DFT results

compound  space group  system  functional  result
RbCmS₄  P4/nbm, tetragonal  -  r2SCAN+rVV10  net magnetic moment 0.00 μB per formula unit
LaCuIn3  I4mm  -  GGA-PBEsol  lowest zone-centre optic mode frequency (negative when imaginary) 48.80 cm⁻¹; basal-plane resistivity due to electron-phonon scattering at room temperature 17.95 uOhm cm; c-axis resistivity due to electron-phonon scattering at room temperature 35.16 uOhm cm; λe-ph 0.348; electron mean free path at room temperature 10.24 nm
Au₈Ca₃Si₃  P1̄, triclinic  neutral Si on the Au site (site 4 of 4), 28-site supercell  HSE06  density of states N(E) averaged over approximately EF ± 0.4 eV 0.292 states/eV per atom
BaSr2MgSi2O8  P-3m1  holes  HSE06 + SOC  Seebeck coefficient at 600 K and a carrier concentration of 1e+18 cm⁻³ 817 μV/K; Seebeck coefficient at 600 K and a carrier concentration of 1e+19 cm⁻³ 619 μV/K; Seebeck coefficient at 600 K and a carrier concentration of 1e+20 cm⁻³ 421 μV/K; Seebeck coefficient at 600 K and a carrier concentration of 1e+21 cm⁻³ 226 μV/K